| formula | space group | case | functional | remark | extinction coefficient at 589 nm |
|---|---|---|---|---|---|
| ScLu3Sb4 | Pm-3m, cubic | +1.5% [111] uniaxial strain | rMS-RPBEl | doubtful | 2.139 |